rev-vdW-DF2 run on Si2S3Se in P-1, triclinic, P-1 atomic arrangement with 50% mixed pairs finished: harmonic average of the effective mass of holes over crystal directions = 1.388 m_0, energy relative to the Cm ordering = 0.082 meV atom⁻¹
r²SCAN with HSE06 band edges run on Ba3Si4P6 in P21/m, monoclinic, Ge_P center, Wyckoff position 2e at (0.1, 0.25, 0.41) finished: E_ZPL (hole capture, initial charge -1) = 0.70 eV, lattice relaxation energy for hole capture by the -1 charge state = 0.37 eV, average phonon energy ⟨ħω⟩ for hole trapping at a defect of charge -1 = 26 meV, lower bound to the Huang-Rhys S factor for hole capture at a centre in charge state -1 = 14.6, classical NMP hole-capture barrier (initial charge state -1) = 0.07 eV